Compound	Symmetry	Method	Result
double perovskite Ba2YSbO6	Fm-3m	SevenNet-l3i5+D3(BJ) (machine-learned potential)	volume of the unit cell 609.1 Å³; number of formula units Z 4; volume per atom 15.23 Å³
magnesium antimonide (MgSb2)	I4/mmm	PBEsol	cell volume V (6 atoms) 144.9 Å³
Y2AuCu intermetallic	Fm-3m	rev-vdW-DF2	unit cell volume 348.4 Å³; number of atoms in the cell 16
rock-salt BaS	-	WC	cell volume V (Z = 4) 256.0 Å³
vanadium telluride (VTe2)	Pa-3	LDA	unit cell volume 283.5 Å³; number of atoms in the cell 12; volume per atom 23.63 Å³
Ca2OTe	I-42d	r2SCAN	unit cell volume (16 atoms) 391.4 Å³
zirconium vanadium sulfide (Zr3VS8)	R-3m	r2SCAN+rVV10	cell volume V (hexagonal axes, Z = 3) 800.3 Å³; volume per atom 22.23 Å³
potassium yttrium sulfide (KYS2)	P6_3/mmc	PBEsol	conventional cell volume (8 atoms) 200.4 Å³; volume per atom 25.05 Å³
sodium nickel indium fluoride (NaNiInF6)	P4_2nm	r2SCAN+U	unit cell volume (Z = 2) 233.1 Å³; volume per atom 12.95 Å³
Zr8Cu intermetallic	I4/mmm	EAM (force field)	volume of the conventional unit cell (Z = 2) 402.2 Å³; volume per atom 22.35 Å³
NiSi2	Fm-3m	HSE06	unit-cell volume (12 atoms) 155.8 Å³; volume per atom 12.98 Å³
copper titanium fluoride (CuTiF6)	P-1	r2SCAN+U+rVV10	volume of the unit cell (Z = 1) 96.16 Å³